Simulation summary

r2SCAN+rVV10 run on LiTl2YbCl6 (P21/c) finished: average net Bader charge per Li atom = 0.92 e, average net Bader charge per Tl atom = 0.78 e, average net Bader charge per Yb atom = 2.05 e, average net Bader charge per Cl atom = -0.76 e
r2SCAN meta-GGA run on Pt3AgB (P-6m2) finished: average net Bader charge per Pt atom = -0.30 e, average net Bader charge per Ag atom = 0.38 e, average net Bader charge per B atom = 0.54 e
r2SCAN+U run on MgV3O4F4 (Pm) finished: average net Bader charge per Mg atom = 1.80 e, average net Bader charge per V atom = 2.06 e, average net Bader charge per O atom = -1.16 e, average net Bader charge per F atom = -0.84 e
r2SCAN+rVV10 run on C13H9CdNO4 (C2/c) finished: average net Bader charge per N atom = -1.34 e, average net Bader charge per H atom = 0.09 e, average net Bader charge per Cd atom = 1.37 e, average net Bader charge per C atom = 0.32 e, average net Bader charge per O atom = -1.25 e
r2SCAN+rVV10 run on Rb6Zn4Sn5S17 (I-4m2) finished: average net Bader charge per Rb atom = 0.84 e, average net Bader charge per Zn atom = 0.93 e, average net Bader charge per Sn atom = 1.60 e, average net Bader charge per S atom = -0.99 e
r2SCAN meta-GGA run on Sc2RuIn (P4/mmm) finished: average net Bader charge per Sc atom = 1.47 e, average net Bader charge per Ru atom = -1.92 e, average net Bader charge per In atom = -1.01 e
r2SCAN meta-GGA run on LaMgIrSi2 (I-4m2) finished: average net Bader charge per La atom = 1.48 e, average net Bader charge per Mg atom = 1.59 e, average net Bader charge per Ir atom = -1.65 e, average net Bader charge per Si atom = -0.71 e
r2SCAN meta-GGA run on Sc2W4Ga3C3 (C2/c) finished: average net Bader charge per Sc atom = 1.57 e, average net Bader charge per W atom = 0.91 e, average net Bader charge per Ga atom = -0.54 e, average net Bader charge per C atom = -1.72 e
r2SCAN+rVV10 run on C13H18N2OS (Cc) finished: average net Bader charge per C atom = 0.21 e, average net Bader charge per H atom = 0.06 e, average net Bader charge per O atom = -1.16 e, average net Bader charge per N atom = -1.28 e, average net Bader charge per S atom = -0.12 e
r2SCAN+rVV10 run on C6H18FeHgN4S5Sb2 (P-1) finished: average net Bader charge per N atom = -1.16 e, average net Bader charge per H atom = 0.16 e, average net Bader charge per Hg atom = 0.54 e, average net Bader charge per Fe atom = 1.28 e, average net Bader charge per Sb atom = 1.17 e, average net Bader charge per C atom = 0.32 e
r2SCAN meta-GGA run on Li2V2O3(PO4)2 (P21212) finished: average net Bader charge per Li atom = 0.91 e, average net Bader charge per V atom = 2.35 e, average net Bader charge per P atom = 3.89 e, average net Bader charge per O atom = -1.30 e
r2SCAN meta-GGA run on FeSn2 (C2/m) finished: average net Bader charge per Fe atom = -0.08 e, average net Bader charge per Sn atom = 0.04 e
r2SCAN meta-GGA run on ZrPt2 (I4/mmm) finished: average net Bader charge per Zr atom = 1.90 e, average net Bader charge per Pt atom = -0.95 e
r2SCAN meta-GGA run on Au3Cd (Pm-3m) finished: average net Bader charge per Au atom = -0.23 e, average net Bader charge per Cd atom = 0.69 e
r2SCAN meta-GGA run on Mg3CuZn8 (R3m) finished: average net Bader charge per Mg atom = 1.57 e, average net Bader charge per Cu atom = -0.22 e, average net Bader charge per Zn atom = -0.56 e
r2SCAN+rVV10 run on La2Bi7O14 (P1) finished: average net Bader charge per La atom = 2.21 e, average net Bader charge per Bi atom = 1.87 e, average net Bader charge per O atom = -1.25 e
r2SCAN+rVV10 run on VSe2 (Cmce) finished: average net Bader charge per V atom = 1.36 e, average net Bader charge per Se atom = -0.68 e
r2SCAN meta-GGA run on Zr3Zn3Al (Imm2) finished: average net Bader charge per Zr atom = 1.12 e, average net Bader charge per Zn atom = -1.18 e, average net Bader charge per Al atom = 0.20 e
r2SCAN meta-GGA run on VCr3Al (Cm) finished: average net Bader charge per V atom = 0.40 e, average net Bader charge per Cr atom = -0.21 e, average net Bader charge per Al atom = 0.23 e
r2SCAN+rVV10 run on BaPd2Bi2 (I4/mmm) finished: average net Bader charge per Ba atom = 1.30 e, average net Bader charge per Pd atom = -0.55 e, average net Bader charge per Bi atom = -0.10 e
r2SCAN+rVV10 run on Cs3PuS3 (P-1) finished: average net Bader charge per Cs atom = 0.79 e, average net Bader charge per Pu atom = 1.66 e, average net Bader charge per S atom = -1.34 e
r2SCAN meta-GGA run on Na4TcN3 (Cc) finished: average net Bader charge per Na atom = 0.84 e, average net Bader charge per Tc atom = 1.10 e, average net Bader charge per N atom = -1.48 e
r2SCAN+rVV10 run on C21H15ClO2S (P-1) finished: average net Bader charge per C atom = 0.02 e, average net Bader charge per H atom = 0.07 e, average net Bader charge per O atom = -1.24 e, average net Bader charge per S atom = 1.42 e, average net Bader charge per Cl atom = -0.26 e
r2SCAN+rVV10 run on Cs3Ta2S11 (P21/c) finished: average net Bader charge per Cs atom = 0.84 e, average net Bader charge per Ta atom = 2.09 e, average net Bader charge per S atom = -0.61 e